Task: estimate the HSEsol result for Zr2N (zirconium nitride) (I4_1/amd) ((001)-plane biaxial strain: +4.5%, cell clamped out of plane).
Answer: softest optical mode frequency at q = 0 (negative if unstable) 158.0 cm⁻¹

Task: estimate the SOGGA result for Pd4AuSn intermetallic (C2/m) (uniaxial [001] strain of +0.75%).
Answer: electronic density of states near the Fermi level (within about 0.2 eV) 0.426 states/eV per atom, ΔE vs. the undeformed cell 0.370 meV atom⁻¹ and stress along the uniaxial loading direction (positive for tension) 0.978 GPa

Task: estimate the r2SCAN+rVV10 result for BaAgSb (barium silver antimonide) (P6_3/mmc).
Answer: ⟨V_Bader⟩(Ba) 28.1 Å3, ⟨V_Bader⟩(Ag) 26.4 Å3 and ⟨V_Bader⟩(Sb) 38.9 Å3

Task: estimate the r2SCAN+U result for UWO5 (P2221).
Answer: energy above the convex hull 22 meV atom⁻¹ and mass density 8.49 g/cc

Q: What does r2SCAN+rVV10 give for SrZnCl4 (I41/a)?
A: The 298 K rms displacement ⟨u_c²⟩^(1/2) of strontium atoms is 0.115 Å, the Sr RMS displacement ⊥ c at 298 K is 0.121 Å, the 298 K rms displacement ⟨u_c²⟩^(1/2) of zinc atoms is 0.132 Å, the Zn RMS displacement ⊥ c at 298 K is 0.113 Å, the 298 K rms displacement ⟨u_c²⟩^(1/2) of chlorine atoms is 0.137 Å and the Cl RMS displacement ⊥ c at 298 K is 0.139 Å.

Q: What does r2SCAN meta-GGA give for TiTaCrIr (F-43m)?
A: The ⟨V_Bader⟩(Ti) is 9.2 Å3, the ⟨V_Bader⟩(Ta) is 14.0 Å3, the ⟨V_Bader⟩(Cr) is 13.1 Å3 and the ⟨V_Bader⟩(Ir) is 22.8 Å3.

Q: What does r2SCAN shifted to the HSE06 gap give for Sr2Pb7O16 (strontium lead oxide) (R-3)?
A: The calculated E_onset − Eg is 0.52 eV, the direct absorption edge (α = 10 μm⁻¹) is 2.47 eV, the 589 nm absorption coefficient due to k-conserving transitions is 7.1 per μm and the limiting efficiency of a 0.5-micrometre-thick solar cell based on the direct absorption spectrum is 16.0 %.

Task: estimate the r2SCAN meta-GGA result for ZrHg3 (Pm-3m).
Answer: plasma frequency 4.7 eV, RMS Fermi speed 0.47 ×10⁶ m/s, electron–phonon coupling-weighted log-average phonon energy ħω_log 8.0 meV, ħω̄_2 10 meV, electron-phonon coupling constant λ times mean square phonon energy 65 meV² and energy below which phonons contribute 50% of the EPC constant λ 7.6 meV

Q: What does r2SCAN meta-GGA give for Zr2TcRu (Fm-3m)?
A: The B0 is 190 GPa.

Q: What does DFT-LDA give for Sb_S (next to 1 Cu and 3 Ti) in Cu2Ti3CrS8 (copper titanium chromium sulfide) (R-3m) (1 out of 16) (remark: not the ground state)?
A: The electronic density of states near the Fermi level (within about 0.4 eV) is 0.440 states/eV per atom and the maximum atom-resolved spin moment is 2.916 μ_B.

Task: estimate the r2SCAN meta-GGA result for Zn2TeO5 (Cmcm).
Answer: calculated minimum vertical gap between the valence and conduction bands 1.89 eV

Task: estimate the HSE06 hybrid DFT result for Ag2MgGaS4 (silver magnesium gallium sulfide) (I-4).
Answer: magnitude of the largest Ag magnetic moment within atomic spheres 0.17 μ_B and magnitude of the largest S magnetic moment within atomic spheres 0.12 μ_B

Task: estimate the r2SCAN meta-GGA result for ScAgCuIn intermetallic (F-43m).
Answer: softest optical mode frequency at q = 0 (negative if unstable) 102.6 cm⁻¹

Q: What does r2SCAN meta-GGA give for LaY2Ag (P4/mmm)?
A: The absorptive part of the interband relative permittivity at 3 eV is 9.1 and the absorptive part of the interband relative permittivity at 5 eV is 4.4.

Q: What does HSE06 hybrid DFT give for Ga3BP4 (P-4m2) (+2.25% biaxial strain in the (001) plane)?
A: The softest optical mode frequency at q = 0 (negative if unstable) is 96.68 cm⁻¹.

Task: estimate the r2SCAN meta-GGA result for IrZnGe (iridium zinc germanide) (P4/nmm).
Answer: CIE 1976 lightness 72, CIE a* -2, CIELAB b* 5 and chroma C* 6

Task: estimate the r2SCAN0 result for Na3Lu(PO4)2 (C2/m) (remark: without LO-TO splitting).
Answer: top zone-centre optical mode 1203 cm⁻¹

Q: What does r2SCAN meta-GGA give for YRh2Si (P63/mmc)?
A: The elastic shear modulus is 77.4 GPa, the E-modulus is 201 GPa, the Poisson coefficient is 0.30, the mass density is 8.11 g/cc, the bulk modulus B is 168 GPa and the AU is 0.24.

Q: What does HSE06 hybrid DFT give for B5P2AsBiSb (P1)?
A: The cell volume per atom is 14.5 Å³ per atom.

Task: estimate the r2SCAN with HSE06 band edges result for a vanadium-for-zinc substitution in ZnWO3F2 (Cmcm).
Answer: spectral width of the emission at T = 300 K (h⁺ capture, initial q = +1) 0.75 eV

Task: estimate the r2SCAN+rVV10 result for a cubic germanium telluride (111)/rhombohedral molybdenum disulfide (0001) stack.
Answer: ideal work of separation 0.32 J m-2, minimum interfacial distance 2.94 Å and interface dipole potential -0.20 eV

Task: estimate the r2SCAN with HSE06 band edges result for yttrium dodecaboride deposited on H-terminated diamond(100) (remark: this method failed its lab check).
Answer: barrier height ΦBn 4.47 eV and barrier height ΦBp 0.82 eV

Q: What does r2SCAN meta-GGA give for Zr6Zn5Ga intermetallic (Immm)?
A: The average Bader charge of Zr is 1.08 e, the average Bader charge of Zn is -1.03 e and the average Bader charge of Ga is -1.34 e.

Q: What does HSE06 hybrid DFT give for interstitial Sc in cubic Sc2O3 (Ia-3)?
A: The zero-phonon transition energy for hole capture by the q = +2 defect is 4.01 eV, the relaxation energy for hole capture in charge state +2 is 0.95 eV, the ⟨ħω⟩ (h⁺ capture, initial q = +2) is 68 meV, the lower bound on the Huang–Rhys factor S for hole capture in charge state +2 is 13.9, the classical nonradiative hole-trapping barrier (defect charge +2 before capture) is 2.47 eV and the free-to-bound emission peak (radiative hole capture, initial q = +2) is 3.06 eV.